Simulation summary

| Crystal | Space group | Functional | Unit cell volume [Å³] | Number of atoms in the cell |
|---|---|---|---|---|
| Al4CdRu3 | Pmmm, orthorhombic | PET-MAD-S 1.6 (machine-learned potential) | 113.5 | 8 |